Ga3NAs2 in P3m1 by PET-MAD-S 1.6 (machine-learned potential) => conventional cell volume 112.8 Å³, number of atoms in the cell 6, volume per atom 18.79 Å³
RhIr3O8 in P2/m, #10 by GGA-PBE => conventional cell volume (12 atoms) 129.9 Å³
Pt2TeSe in P-6m2 by GGA-PBEsol => conventional cell volume (4 atoms) 79.56 Å³
Al4SbAs2P in P-42m, #111 by PET-OMAD-S+D3(BJ) (machine-learned potential) => conventional cell volume (8 atoms) 184.1 Å³
KNiBrCl2 in P4/mmm, #123 by r2SCAN+U+rVV10 => conventional cell volume 117.5 Å³, number of atoms in the cell 5, volume per atom 23.50 Å³
SnPbSe2 in P4/mmm, #123 by AM05 => conventional cell volume (Z = 1) 110.5 Å³
Sr2PbO4-type Cd2SnO4 by HSE => conventional cell volume (14 atoms) 177.2 Å³
In2Al4N3As3 in P3m1, #156 by r2SCAN+SOC => conventional cell volume 215.4 Å³, number of formula units Z 1
MgMnS2 in R3m, #160 by r²SCAN => conventional cell volume (hexagonal axes, Z = 3) 265.3 Å³
NiCuAg3 in Cm by GGA-PBEsol => conventional cell volume (10 atoms) 143.3 Å³
Ge3Sn in P-4m2, #115 by r²SCAN => conventional cell volume 103.1 Å³, number of atoms in the cell 4
V14N15 in R-3m, #166 by r²SCAN => conventional cell volume (hexagonal axes, Z = 3) 738.6 Å³